Simulation summary

DFT-HSE06 run on Al2SeO6 (#136) finished: magnetic moment = 0.00 μB per formula unit